Ba6Ga2O (P21/c) by r2SCAN => EFG Vzz (Ga) 2.77 ×10²¹ V/m², η of the EFG at Ga 0.52, Ga NQCC (absolute value) 11.5 MHz, max. NQR freq. (Ga) 5.98 MHz, EFG Vzz (O) -0.39 ×10²¹ V/m², η of the EFG at O 0.48
C16H11FeNO5S2 (P-1) by r2SCAN+rVV10 => EFG Vzz (N) -9.39 ×10²¹ V/m², η of the EFG at N 0.21, N NQCC (absolute value) 4.64 MHz, max. NQR freq. (N) 3.72 MHz, EFG Vzz (Fe) 6.35 ×10²¹ V/m², η of the EFG at Fe 0.62
V2Ni9Pt (P4/mmm) by r2SCAN => EFG Vzz (V) 0.08 ×10²¹ V/m², η of the EFG at V 0.00, max. NQR freq. (V) 0.022 MHz
Ca2RhCu3Ge4 (P-4m2) by r2SCAN => EFG Vzz (Ca) -0.48 ×10²¹ V/m², η of the EFG at Ca 0.70, Ca NQCC (absolute value) 0.475 MHz, max. NQR freq. (Ca) 0.097 MHz, EFG Vzz (Rh) -1.44 ×10²¹ V/m², η of the EFG at Rh 0.00
LaNi2Rh3 (P6/mmm) by r2SCAN => EFG Vzz (La) 7.29 ×10²¹ V/m², η of the EFG at La 0.00, La NQCC (absolute value) 36.3 MHz, max. NQR freq. (La) 7.78 MHz, EFG Vzz (Ni) 1.22 ×10²¹ V/m², η of the EFG at Ni 0.00
Ru5Si3 (P63/mcm) by r2SCAN => EFG Vzz (Si) 4.69 ×10²¹ V/m², η of the EFG at Si 0.06
LaCo3Si2 (Imma) by r2SCAN => EFG Vzz (La) 26.6 ×10²¹ V/m², η of the EFG at La 0.15, La NQCC (absolute value) 133 MHz, max. NQR freq. (La) 28.4 MHz, EFG Vzz (Si) -2.59 ×10²¹ V/m², η of the EFG at Si 0.77
YMgGa4 (Immm) by r2SCAN => EFG Vzz (Ga) 3.74 ×10²¹ V/m², η of the EFG at Ga 0.27, Ga NQCC (absolute value) 15.5 MHz, max. NQR freq. (Ga) 7.83 MHz
TaFe2Ni (P4/mmm) by r2SCAN => EFG Vzz (Ta) -1.20 ×10²¹ V/m², η of the EFG at Ta 0.00, Ta NQCC (absolute value) 92.1 MHz, max. NQR freq. (Ta) 19.7 MHz, EFG Vzz (Fe) -2.73 ×10²¹ V/m², η of the EFG at Fe 0.56
CuNiCoO4 (C2/m) by r2SCAN+U => EFG Vzz (Cu) 18.3 ×10²¹ V/m², η of the EFG at Cu 0.50, Cu NQCC (absolute value) 97.3 MHz, max. NQR freq. (Cu) 50.6 MHz, EFG Vzz (Ni) -1.48 ×10²¹ V/m², η of the EFG at Ni 0.68
SrBe6ON4 (C2/c) by r2SCAN => EFG Vzz (Sr) 4.89 ×10²¹ V/m², η of the EFG at Sr 0.84, Sr NQCC (absolute value) 36.0 MHz, max. NQR freq. (Sr) 5.65 MHz, EFG Vzz (O) 2.42 ×10²¹ V/m², η of the EFG at O 0.73